First-principles data

r²SCAN+rVV10 with HSE06 band edges predicts that tetragonal CaHBr(001) deposited on orthorhombic YScO₃(001) has a valence offset (film less substrate) of -0.627 eV and a conduction offset (film less substrate) of -1.78 eV.

r²SCAN+rVV10 with HSE06 band edges predicts that tetragonal AgInS₂(110) deposited on tetragonal CuInSe₂(110), fit 2 (remark: not checked against measurements) has a valence offset (film less substrate) of -0.61 eV and a conduction offset (film less substrate) of 0.10 eV.

r²SCAN+rVV10 with HSE06 band edges predicts that tetragonal PbTiO₃(100) deposited on cubic TbNiSb(100) (remark: 4f levels left out) has a valence offset (film less substrate) of -2.53 eV and a conduction offset (film less substrate) of -0.12 eV.

r²SCAN+rVV10 with HSE06 band edges predicts that P63mc GaN(11-20) on P21 HfZrO4(10-2) [ferroelectric hafnia (210)] has a valence offset (film less substrate) of 1.75 eV and a conduction offset (film less substrate) of -0.768 eV.

r²SCAN+rVV10 with HSE06 band edges predicts that cubic PbS(111) deposited on orthorhombic GeS(100) has a valence offset (film less substrate) of 1.22 eV and a conduction offset (film less substrate) of -0.0258 eV.

r²SCAN+rVV10 gives hexagonal GaN(101̄0) deposited on SiC(111)B [F4̄3m] (remark: this method missed its lab check) a valence offset (film less substrate) of -0.73 eV and a conduction offset (film less substrate) of -0.09 eV. Measurements on the interface of SiC with GaN find a valence band offset of 1.02 eV (in size, on 6H-SiC, type-II) and a conduction band offset of 0.62 eV (in size, on 6H-SiC, type-II).

r²SCAN+rVV10 with HSE06 band edges gives tetragonal ThOTe(001) deposited on orthorhombic Ba₅Sb₄(100) a valence offset (film less substrate) of -0.398 eV and a conduction offset (film less substrate) of -0.571 eV.

r²SCAN+rVV10 with HSE06 band edges gives rhombohedral Al₆Ge₅(101̄1) deposited on hexagonal GaN(112̄0) a valence offset (film less substrate) of 2.11 eV and a conduction offset (film less substrate) of -0.282 eV.

r²SCAN+rVV10 with HSE06 band edges predicts that orthorhombic BaSiO₃(001) deposited on rhombohedral KDyS₂(101̄4) (remark: 4f levels left out) has a valence offset (film less substrate) of -2.12 eV and a conduction offset (film less substrate) of 1.18 eV.

r²SCAN+rVV10 with HSE06 band edges predicts that cubic KI(100) deposited on trigonal HfSe₂(0001) has a valence offset (film less substrate) of -0.14 eV and a conduction offset (film less substrate) of 3.57 eV.

r²SCAN+rVV10 with HSE06 band edges predicts that cubic BaO(100) deposited on cubic GaAs(110) has a valence offset (film less substrate) of 0.381 eV and a conduction offset (film less substrate) of 2.30 eV.

r²SCAN+rVV10 with HSE06 band edges gives tetragonal NdOCl(001) deposited on tetragonal CaGeN₂(001) (remark: 4f levels left out) a valence offset (film less substrate) of -1.86 eV and a conduction offset (film less substrate) of 0.07 eV.

r²SCAN+rVV10 with HSE06 band edges predicts that orthorhombic Sb₂S₃(101) deposited on cubic PbTiO₃(100), fit 2 has a valence offset (film less substrate) of 1.39 eV and a conduction offset (film less substrate) of 0.468 eV.

r²SCAN+rVV10 with HSE06 band edges gives P42/mnm MgTa2O6(100) on F-43m GaN(110) a valence offset (film less substrate) of -1.32 eV and a conduction offset (film less substrate) of 0.115 eV.

r²SCAN+rVV10 with dielectric-dependent hybrid r²SCAN band edges gives cubic BeS(111)A deposited on cubic BAs(111)B, fit 4 (remark: not checked against measurements) a valence offset (film less substrate) of -2.39 eV.

r²SCAN+rVV10 with HSE06 band edges gives trigonal SiO₂(101̄0) deposited on hexagonal CuAlO₂(112̄0) a valence offset (film less substrate) of -2.76 eV and a conduction offset (film less substrate) of 1.60 eV.

r²SCAN+rVV10 with HSE06 band edges gives Pmc21 AlGaN2(010) [wurtzite (10-10)] on P2/c MgWO4(010) a valence offset (film less substrate) of 2.32 eV and a conduction offset (film less substrate) of 1.90 eV.

r²SCAN+rVV10 with HSE06 band edges predicts that P-3m1 ZrSe2(0001) on P63mc ZnO(0001)B, fit 2 has a valence offset (film less substrate) of 0.403 eV and a conduction offset (film less substrate) of -1.27 eV.

r²SCAN+rVV10 with HSE06 band edges gives cubic BeTe(110) deposited on tetragonal InGaP₂(112) [zincblende (110)] (remark: not checked against measurements) a valence offset (film less substrate) of 0.14 eV and a conduction offset (film less substrate) of 0.74 eV.

r²SCAN+rVV10 with HSE06 band edges gives cubic AlAs(110) deposited on orthorhombic YScO₃(001) a valence offset (film less substrate) of 2.70 eV and a conduction offset (film less substrate) of -1.62 eV.

r²SCAN+rVV10 with HSE06 band edges predicts that I-42d AgGaSe2(101) on I-42d MgSiAs2(101), fit 2 (remark: this method missed its lab check) has a valence offset (film less substrate) of -0.79 eV and a conduction offset (film less substrate) of -1.16 eV.

r²SCAN+rVV10 with HSE06 band edges predicts that tetragonal Bi₂O₂Se(103) deposited on orthorhombic BaTiO₃(010) has a valence offset (film less substrate) of 1.70 eV.

r²SCAN+rVV10 with HSE06 band edges predicts that trigonal CaSb₂O₆(101̄1) deposited on hexagonal BeO(101̄0) has a valence offset (film less substrate) of -0.111 eV and a conduction offset (film less substrate) of -4.90 eV.

r²SCAN+rVV10 with HSE06 band edges predicts that orthorhombic SrCaGe(001) deposited on rhombohedral RbTbSe₂(112̄0) (remark: 4f levels left out) has a valence offset (film less substrate) of 2.27 eV and a conduction offset (film less substrate) of 0.59 eV.

r²SCAN+rVV10 with HSE06 band edges predicts that cubic GaP(110) deposited on cubic Cu₃NbSe₄(110) has a valence offset (film less substrate) of -0.126 eV and a conduction offset (film less substrate) of -0.0619 eV.

r²SCAN+rVV10 with HSE06 band edges gives cubic Dy₂O₃(110) deposited on tetragonal Si₃Ge(112) [diamond structure (110)] (remark: 4f levels left out) a valence offset (film less substrate) of -3.97 eV and a conduction offset (film less substrate) of 0.69 eV.

r²SCAN+rVV10 predicts that cubic GaP(110) deposited on tetragonal Ga₂AsP(112) [zincblende (110)], fit 2 (remark: not checked against measurements) has a valence offset (film less substrate) of -0.33 eV and a conduction offset (film less substrate) of 0.06 eV.

r²SCAN+rVV10 with HSE06 band edges gives monoclinic Ba₃P₁₄(011) deposited on hexagonal MoSe₂(0001) a valence offset (film less substrate) of -0.331 eV and a conduction offset (film less substrate) of 0.702 eV.

r²SCAN+rVV10 with HSE06 band edges gives Fdd2 Au2O3(110) on Cmcm DyCl3(010) (remark: 4f levels left out) a valence offset (film less substrate) of 1.12 eV and a conduction offset (film less substrate) of -1.17 eV.

r²SCAN+rVV10 with HSE06 band edges predicts that Pnma SrH2(011) on Pmn21 Cu2CdSiSe4(010) has a valence offset (film less substrate) of -0.605 eV and a conduction offset (film less substrate) of 2.03 eV.

r²SCAN+rVV10 with HSE06 band edges gives tetragonal AlGaAs₂(112) [zincblende (110)] deposited on tetragonal CdZnTe₂(100) [zincblende (110)] a valence offset (film less substrate) of 0.12 eV and a conduction offset (film less substrate) of 0.34 eV.

r²SCAN+rVV10 with HSE06 band edges gives hexagonal CdS(0001)B deposited on rhombohedral Bi₂Se₃(0001), fit 2 a valence offset (film less substrate) of 0.258 eV and a conduction offset (film less substrate) of 2.23 eV.